Simulation summary

intermetallic La4Cd2TlIn (R-3m) | r²SCAN | ⟨V_Bader⟩(La) 26.8 Å³ | ⟨V_Bader⟩(Cd) 32.4 Å³ | ⟨V_Bader⟩(Tl) 38.0 Å³ | ⟨V_Bader⟩(In) 37.4 Å³
Cu4Ga3AlSe8 (P1) | r²SCAN | ⟨V_Bader⟩(Cu) 15.2 Å³ | ⟨V_Bader⟩(Ga) 14.7 Å³ | ⟨V_Bader⟩(Al) 6.5 Å³ | ⟨V_Bader⟩(Se) 29.6 Å³
NiRh4CuAl2 (P4/mmm) | r²SCAN | ⟨V_Bader⟩(Ni) 10.2 Å³ | ⟨V_Bader⟩(Rh) 18.0 Å³ | ⟨V_Bader⟩(Cu) 10.4 Å³ | ⟨V_Bader⟩(Al) 5.3 Å³
Br9 Cs2 Rb1 Sb2 (P-3m1) | r2SCAN+rVV10 | ⟨V_Bader⟩(Cs) 39.4 Å³ | ⟨V_Bader⟩(Rb) 32.9 Å³ | ⟨V_Bader⟩(Sb) 19.9 Å³ | ⟨V_Bader⟩(Br) 39.6 Å³
Ac1 Li2 O1 P1 (Cmcm) | r²SCAN | ⟨V_Bader⟩(Li) 3.2 Å³ | ⟨V_Bader⟩(Ac) 23.5 Å³ | ⟨V_Bader⟩(P) 34.6 Å³ | ⟨V_Bader⟩(O) 15.8 Å³
LaAu2GaAl (P4/nmm) | r²SCAN | ⟨V_Bader⟩(La) 22.3 Å³ | ⟨V_Bader⟩(Au) 28.5 Å³ | ⟨V_Bader⟩(Ga) 16.1 Å³ | ⟨V_Bader⟩(Al) 8.6 Å³
Ca2Ni2Rh (Immm) | r²SCAN | ⟨V_Bader⟩(Ca) 13.8 Å³ | ⟨V_Bader⟩(Ni) 18.9 Å³ | ⟨V_Bader⟩(Rh) 26.2 Å³
intermetallic PdCu3Zn4 (I4/mmm) | r²SCAN | ⟨V_Bader⟩(Pd) 16.8 Å³ | ⟨V_Bader⟩(Cu) 12.7 Å³ | ⟨V_Bader⟩(Zn) 12.1 Å³